Calculated properties

compound & space group & system & method & electronic heat capacity coefficient γ [mJ/(mol K²)] \\
\hline
Pt$_5$Ni$_2$ & I4/mmm & +1.5% strain applied along the [110] axis & PBEsol+DMFT & 41.055 \\